DFT results

HSE06 run on baddeleyite-type HfO2, lutetium-nitrogen pair (Lu_Hf–N_O) finished: metastable transition level above valence band (0/-1) = 2.07 eV, metastable transition level below conduction band (0/-1) = 3.62 eV, metastable transition level above valence band (-1/-2) = 1.88 eV, metastable transition level below conduction band (-1/-2) = 3.81 eV